{"compound": "Mg2PbSnS4", "space_group": "No. 25", "method": "HSE06", "unit-cell volume (Z = 1) [Å³]": 175.2, "volume per atom [Å³]": 21.89}
{"compound": "LaO2", "space_group": "Immm", "method": "PBEsol", "unit cell volume (12 atoms) [Å³]": 193.2}
{"compound": "HfSSe", "space_group": "No. 156", "method": "HSE06+D3(BJ)", "unit cell volume [Å³]": 265.8, "number of atoms in the cell": 12}
{"compound": "WO2", "space_group": "No. 141", "method": "PET-MAD-S 1.6 (machine-learned potential)", "conventional cell volume (Z = 4) [Å³]": 130.0}
{"compound": "SrAuCuGe2", "space_group": "I-4m2", "method": "r²SCAN", "unit-cell volume (10 atoms) [Å³]": 199.8}
{"compound": "FeCoNi4", "space_group": "No. 47", "method": "r²SCAN", "volume of the conventional unit cell [Å³]": 64.38, "number of formula units Z": 1}
{"compound": "La2Pd3Zn6", "space_group": "No. 189", "method": "r²SCAN", "cell volume V (Z = 1) [Å³]": 209.8}
{"compound": "K3NaNb4O12", "space_group": "No. 229", "method": "HSE06", "cell volume (40 atoms) [Å³]": 499.7}
{"compound": "clinopyroxene MgGeO3", "method": "PBEsol", "cell volume V [Å³]": 438.0, "number of atoms in the cell": 40}
{"compound": "Rb3ScPa2Te6", "space_group": "No. 12", "method": "r²SCAN+rVV10", "conventional cell volume (24 atoms) [Å³]": 861.8, "volume per atom [Å³]": 35.91}
{"compound": "Ag12In2GaSn", "space_group": "No. 139", "method": "PBEsol", "unit cell volume [Å³]": 554.5, "number of atoms in the cell": 32, "volume per atom [Å³]": 17.33}
{"compound": "K2AgFeI6", "space_group": "No. 14", "method": "r²SCAN+rVV10", "cell volume [Å³]": 687.8, "number of formula units Z": 2, "volume per atom [Å³]": 34.39}
{"compound": "Al2TiTe5", "space_group": "No. 156", "method": "r²SCAN+rVV10", "volume of the unit cell [Å³]": 232.9, "number of formula units Z": 1}
{"compound": "ZrTiV2Si8", "space_group": "No. 21", "method": "AM05", "volume of the unit cell [Å³]": 327.3, "number of formula units Z": 2}
{"compound": "MgCdB4", "space_group": "No. 8", "method": "r²SCAN", "volume of the conventional unit cell [Å³]": 495.1, "number of atoms in the cell": 48, "volume per atom [Å³]": 10.31}
{"compound": "SnSiC2", "space_group": "No. 115", "method": "PET-MAD-S 1.6 (machine-learned potential)", "unit cell volume [Å³]": 52.02, "number of formula units Z": 1}
{"compound": "BeZnTe2", "space_group": "No. 26", "method": "HSE06", "volume of the unit cell [Å³]": 203.9, "number of atoms in the cell": 8}
{"compound": "Ga2S3", "space_group": "R-3c", "method": "PBE", "unit cell volume (hexagonal axes) [Å³]": 561.8, "number of formula units Z": 6}
{"compound": "AlIn2Ga3PAs5", "space_group": "R3", "method": "HSE06", "unit-cell volume (hexagonal axes) [Å³]": 869.3, "number of atoms in the cell": 36}
{"compound": "CuSn2GaO4", "space_group": "No. 12", "method": "HSE12s", "unit cell volume [Å³]": 226.6, "number of atoms in the cell": 16}
{"compound": "YBrCl2", "space_group": "No. 1", "method": "r²SCAN+D3(BJ)", "volume of the conventional unit cell [Å³]": 256.0, "number of formula units Z": 2}
{"compound": "Pd2AuTl", "space_group": "No. 131", "method": "PBEsol", "unit cell volume [Å³]": 269.9, "number of formula units Z": 4}
{"compound": "Z phase (NbCrN)", "method": "PBE", "cell volume (6 atoms) [Å³]": 67.39}
{"compound": "Hg5Sn", "space_group": "No. 155", "method": "PBE", "unit-cell volume (hexagonal axes) [Å³]": 482.0, "number of formula units Z": 3}